Simulation summary

formula	symmetry	method	density ρ [g/cc]	decomposition energy ΔE_d (compound minus competing phases) [meV/atom]	cohesive energy E_c [eV/atom]
KUO₃	Pm3̄m	r2SCAN meta-GGA	6.77	-68	6.17
Li₄CoFeS₄	Cm	r2SCAN meta-GGA	2.80	67	3.81